According to GGA-PBEsol, Mg3HgN2O in P4/mmm has a GH of 65.42 GPa, a VRH Young's modulus of 166.6 GPa, a second-order elastic constant C11 of 219.4 GPa, a second-order elastic constant C12 of 54.16 GPa, a second-order elastic constant C13 of 64.12 GPa and a second-order elastic constant C33 of 315.8 GPa.
At the GGA-PBEsol level, GaAuPd4P in P4/mmm shows a GH of 51.69 GPa, a VRH Young's modulus of 141.7 GPa, a second-order elastic constant C11 of 240.7 GPa, a second-order elastic constant C12 of 180.3 GPa, a second-order elastic constant C13 of 134.2 GPa and a second-order elastic constant C33 of 266.9 GPa.
At the PET-MAD-S 1.6 (machine-learned potential) level, Mo2SiP in Pmn2_1 shows a GH of 138.6 GPa, a VRH Young's modulus of 337.3 GPa, a VRH Poisson's ratio of 0.217, a longitudinal sound velocity vl (polycrystalline) of 7.328 km s⁻¹, a transverse wave speed cT in a polycrystalline solid of 4.406 km s⁻¹ and an elastic Debye temperature θD of 593.7 K.
At the MACE-MPA-0 (machine-learned potential) level, SnCa2Te3 in P-3m1 shows a GH of 23.37 GPa, a VRH Young's modulus of 57.85 GPa, a second-order elastic constant C11 of 64.78 GPa, a second-order elastic constant C12 of 17.72 GPa, a second-order elastic constant C13 of 25.95 GPa and a second-order elastic constant C33 of 62.47 GPa.